Computed values

Al$_3$O$_7$P (#160); r2SCAN (remark: signs depend on the cell's orientation); ionic part of the EO coefficient r$_{22}$: 0.71 pm/V; ionic part of the EO coefficient r$_{13}$: 0.62 pm/V; ionic part of the EO coefficient r$_{51}$: 0.40 pm/V; ionic part of the EO coefficient r$_{33}$: 0.13 pm/V
Ag$_2$GeS$_4$Zn (#31); r2SCAN (remark: signs depend on the cell's orientation); ionic part of the EO coefficient r$_{33}$: -1.17 pm/V; ionic part of the EO coefficient r$_{23}$: 0.98 pm/V; ionic part of the EO coefficient r$_{42}$: 0.43 pm/V; ionic part of the EO coefficient r$_{51}$: 1.11 pm/V; ionic part of the EO coefficient r$_{13}$: 0.51 pm/V
AsAuBaSr (#216); r²SCAN and r²SCAN+rVV10 (remark: signs depend on the cell's orientation); ionic part of the EO coefficient r$_{41}$: 1.07 pm/V
Cu(C$_4$H$_4$N$_2$)(SCN) (#4); r²SCAN and r²SCAN+rVV10 (remark: signs depend on the cell's orientation); ionic part of the EO coefficient r$_{32}$: -1.48 pm/V; ionic part of the EO coefficient r$_{22}$: 0.33 pm/V; ionic part of the EO coefficient r$_{43}$: 0.06 pm/V; ionic part of the EO coefficient r$_{12}$: -1.10 pm/V; ionic part of the EO coefficient r$_{61}$: 2.65 pm/V; ionic part of the EO coefficient r$_{52}$: -0.58 pm/V